Calculated properties

When Mg14MnSn in No. 38 is calculated with r²SCAN, the C44 is 22.2 GPa, the C55 is 22.8 GPa and the C66 is 21.6 GPa. When p-type conduction in HfZr3O8 in No. 121 is calculated with PBEsol on HSE06 bands with spin–orbit coupling (remark: At their thermal speed the carriers would travel less than 0.5 nm between collisions, so transport in bands, which the calculation assumes, doesn't hold), the total density-of-states effective mass at room temperature is 6.9 m0, the effective density of states (300 K) is 45 ×10¹⁹ per cm³, the calculated Seebeck coefficient S at room temperature and 1 × 10¹⁸ cm⁻³ is 720 uV/K, the modeled maximum power factor at room temperature is 13 μW/(cm K²), the electronic contribution to the dielectric constant is 4.70 and the high-energy cut-off of the phonon spectrum is 94 meV. We ran GFN1-xTB (tight binding) on In2B2Al3P7 in R3m (remark: without LO-TO splitting) and found that its highest phonon wavenumber at q = 0 (without LO–TO splitting) is 659 1/cm. We ran r2SCAN+U on BaMnF5 in P212121 and found that its E_hull is 0.0 meV atom⁻¹ and its density ρ is 4.79 g/cc. We ran r²SCAN on the (101) surface of Hf2N in P42/mnm and found that its surface formation energy is 2.56 J/m^2. We ran r2SCAN+rVV10 on Na2LaInI6 in R3 and found that its cell volume per atom is 41.5 Å³ per atom. We ran r2SCAN+rVV10 with HSE06 band edges on a film of tetragonal GeO2(100) on Y3GaO6(110) and found that its ΔEv (GeO2 relative to Y3GaO6) is -0.72 eV and its ΔEc (GeO2 relative to Y3GaO6) is -2.40 eV. When MoPt2 in No. 139 (at the lattice parameters of TaPt2) is calculated with GGA-PBEsol (remark: without LO-TO splitting), the highest phonon wavenumber at q = 0 (without LO–TO splitting) is 152 1/cm. When VMoB3 in No. 63 is calculated with r²SCAN, the abs(CQ) for Mo is 2.59 MHz and the highest-frequency Mo NQR line is 0.769 MHz. When Bi2Br4ICl in No. 8 is calculated with HSE06+D3, the lowest zone-centre optic mode frequency (negative when imaginary) is 34.26 1/cm. When the point defect Mg_Na in antifluorite Na2Se in No. 225 (at the chemical potential limit most favorable to the defect) is calculated with r2SCAN+rVV10 with HSE06 band edges, the midgap formation energy is -0.62 eV. When CaMn5P3 in No. 63 is calculated with r²SCAN, the principal EFG component Vzz at the Ca site is -1.06 ×10²¹ V/m², the η of the EFG at Ca is 0.98, the abs(CQ) for Ca is 1.04 MHz and the highest-frequency Ca NQR line is 0.200 MHz. We ran r2SCAN+rVV10 with HSE06 band edges on the point defect Al_Sn in Pt2SnS6 in No. 12 (at the chemical potential limit most favorable to the defect) (remark: further charges may be stable) and found that its formation energy (charge 0, Fermi level at VBM) is 1.06 eV and its formation energy (charge -1, Fermi level at VBM) is 1.27 eV. We ran r²SCAN on ZrAuAl2 in Cmcm and found that its real part of the relative permittivity at 633 nm is 1.8 and its ε2 at 633 nm is 21. We ran r²SCAN on the (110) face of CrB-type LaGa in No. 63 (top layer La, then Ga) and found that its work function Φ is 2.21 eV. When U4As3N4 in Amm2 is calculated with r²SCAN, the mean net atomic charge of U from Bader analysis is 2.16 e, the mean net atomic charge of As from Bader analysis is -0.89 e and the mean net atomic charge of N from Bader analysis is -1.50 e. We ran r²SCAN on Pd5AuAl3 in No. 193 and found that its principal EFG component Vzz at the Al site is 2.45 ×10²¹ V/m², its η of the EFG at Al is 0.29, its abs(CQ) for Al is 8.69 MHz and its highest-frequency Al NQR line is 2.56 MHz. When TaNbSe4 in P-6m2 is calculated with r2SCAN+rVV10 shifted to the HSE06 gap, the refractive index for 589 nm light polarised normal to the c axis is 3.10 and the refractive index n in the crystallographic c direction at λ = 589 nm is 2.59. We ran r2SCAN with spin–orbit coupling on p-type conduction in Ag2TiTeO6 in No. 146 (remark: The undoped crystal's own electrons and holes change the coefficient by 10 μV/K or more up to 10¹⁸ per cm³ at 900 K, and the second set's often at heavier doping and lower temperature too. Those values hang on the gap, and on giving electrons and holes the same relaxation time. r2SCAN usually makes a gap too narrow. HSE06 gives these bands a gap of 2.41 eV) and found that its maximum PF/τ at room temperature is 27 ×10¹⁰ W/(m K² s), its maximum PF/τ at 600 K is 32 ×10¹⁰ W/(m K² s) and its maximum PF/τ at 900 K is 30 ×10¹⁰ W/(m K² s). We ran r²SCAN on the (110) surface of MoN9 in I4/m and found that its work function Φ is 4.18 eV. When amorphous Al58Si42 oxynitride with 50% N is calculated with r2SCAN+rVV10 (remark: a learned potential made the glass), the Cahill-Pohl minimum thermal conductivity at room temperature is 1.5 W m⁻¹ K⁻¹, the high-T Cahill-Watson-Pohl minimum thermal conductivity is 2.0 W m⁻¹ K⁻¹, the P-wave velocity VP is 8.60 km/s and the shear sound velocity is 4.85 km/s. We ran HSE06 with spin–orbit coupling on electrons as charge carriers in BaGa2GeSe6 in No. 1 and found that its Seebeck coefficient α for a doping density of 1e+18/cm³ at 900 K is -716 uV/K, its Seebeck coefficient α for a doping density of 1e+19/cm³ at 900 K is -517 uV/K, its Seebeck coefficient α for a doping density of 1e+20/cm³ at 900 K is -320 uV/K and its Seebeck coefficient α for a doping density of 1e+21/cm³ at 900 K is -126 uV/K. When the point defect Tl_S in TlTaS3 in No. 62 (4c site (0.31, 0.25, 0.5)) is calculated with r2SCAN with HSE06 band edges (remark: further charges may be stable), the zero-phonon line for hole capture in charge state +2 is 0.64 eV, the relaxation energy E_rel (hole capture, initial charge +2) is 0.41 eV, the average phonon energy for hole capture in charge state +2 is 23 meV, the lower bound on the electron–phonon coupling strength (Huang–Rhys S) for hole capture at defect charge +2 is 18.1 and the classical hole capture barrier (q = +2) is 0.03 eV. We ran r²SCAN on La3Ga5ZrO14 in P321 and found that its C11 is 183 GPa, its C12 is 101 GPa, its C13 is 100 GPa, its C33 is 254 GPa, its C44 is 49.2 GPa and its C14 is -7.0 GPa. We ran r²SCAN on Hf3CuSi3 in No. 12 and found that its ε2^inter(0.5 eV) is 45, its ε2^inter(0.75 eV) is 36, its ε2^inter(1 eV) is 32, its ε2^inter(1.25 eV) is 27, its ε2^inter(1.5 eV) is 25 and its ε2^inter(2 eV) is 21. We ran r²SCAN on PbTiO3 in No. 11 and found that its bulk modulus is 53 GPa. As measured, PbTiO3 (P4mm) has a bulk modulus of 81.56 GPa. When Ca2Rh4SbAs3 in P-4m2 is calculated with r²SCAN, the mean net atomic charge of Ca from Bader analysis is 1.43 e, the mean net atomic charge of Rh from Bader analysis is -0.57 e, the mean net atomic charge of Sb from Bader analysis is 0.34 e and the mean net atomic charge of As from Bader analysis is -0.31 e. We ran r2SCAN+U on Na2CdUBr8 in No. 10 and found that its μ_U is 1.96 μB. We ran r²SCAN on ScZrCu2 in No. 123 and found that its formation enthalpy is -0.18 eV per atom. When Ag2Cu3Al2 in No. 12 (-1% strain applied along the [001] axis) is calculated with PET-MAD-S 1.6 (machine-learned potential), the lowest zone-centre optic mode frequency (negative when imaginary) is 91.94 1/cm. When CuGeNO in No. 59 is calculated with MACE-MPA-0 (machine-learned potential) (remark: doubtful: it relaxed to a cell whose proportions differ from the given one's by over 8%), the cell volume per atom is 10.8 Å³ per atom. We ran r2SCAN+rVV10 on SrZrSe3 in No. 62 and found that its modulus of rigidity (G) is 29.5 GPa, its Young's modulus of elasticity is 74.6 GPa, its Poisson ratio (ν) is 0.26, its density ρ is 5.36 g/cc, its bulk modulus (K) is 51.7 GPa and its universal anisotropic index is 0.69.